Calculated properties

crystal, symmetry, theory, result
Tc2GaC, P63/mmc, r2SCAN, cell volume V 100.3 Å³; number of atoms in the cell 8
D022 niobium trialuminide, "I4/mmm, #139", r2SCAN, cell volume V (Z = 2) 126.1 Å³
Ba2CN2F2, "P-3m1, #164", r2SCAN, cell volume V 141.0 Å³; number of atoms in the cell 7
YAsSe, "Pnma, #62", r2SCAN, cell volume V (Z = 4) 269.4 Å³
Nb2FeS6, "Cc, #9", r²SCAN+D3(BJ), cell volume V (36 atoms) 661.9 Å³
VNb4Ti4Na2N11, "R-3m, #166", r2SCAN, cell volume V (hexagonal axes) 689.7 Å³; number of atoms in the cell 66
Mg2HgZnTeS3, Cm, PBEsol+U, cell volume V 389.1 Å³; number of atoms in the cell 16; volume per atom 24.32 Å³
PdLa2As2, "P63/mmc, #194", r²SCAN-L, cell volume V 254.0 Å³; number of atoms in the cell 10; volume per atom 25.40 Å³
SnZnPb2Te4, "P4/mmm, #123", PBEsol, cell volume V 243.9 Å³; number of formula units Z 1
MgRh3Sr2, "R-3m, #166", r2SCAN, "cell volume V (hexagonal axes, 18 atoms) 360.9 Å³"
Sc3YLa4O12, "P-1, #2", PBEsol, cell volume V 271.5 Å³; number of formula units Z 1
TaLu3N4, "Cmmm, #65", OFR2, cell volume V 194.8 Å³; number of formula units Z 2; volume per atom 12.18 Å³
ThSbSe2, "P-3m1, #164", r²SCAN+rVV10, cell volume V 273.7 Å³; number of formula units Z 2
IrTiO4, "P-421m, #113", PBEsol, cell volume V 125.8 Å³; number of formula units Z 2
Sr3TlN, P63/mmc, r²SCAN+rVV10, cell volume V 304.9 Å³; number of atoms in the cell 10; volume per atom 30.49 Å³
ordered Cs0.75Na0.25I, "Pm-3m, #221", PET-OMAD-S (machine-learned potential), cell volume V 412.4 Å³; number of atoms in the cell 8